Calculated properties

Compound & Space group & Functional & Remark & Heat of formation [eV per atom] \\
\hline
HfSi2C3 & Imm2 & LAK & doubtful: it includes the strain energy of another functional's geometry & -0.2 \\
Fr2NaInAs2 & Ibam & r2SCAN+rVV10 & - & -0.7 \\
ZrMn4Al & F-43m & r2SCAN & - & -0.1 \\
magnesium cadmium selenide (Mg$_{2}$CdSe$_{3}$) & Cmc2$_{1}$ & HSEsol & - & -1.2 \\